According to DFT (r2SCAN), Nb2HfC2 (space group P-3m1) has a mass density of 9.51 g cm⁻³, an atomisation energy per atom of 7.59 eV atom⁻¹ and a Fermi-level density of states of 0.59 per eV per atom. At the DFT (r2SCAN) level, Zn2HfMg (space group R3m) shows a mass density of 7.81 g cm⁻³, a formation energy ΔEcp relative to the most competing phases of 75 meV/atom, an atomisation energy per atom of 2.89 eV atom⁻¹ and a Fermi-level density of states of 0.47 per eV per atom.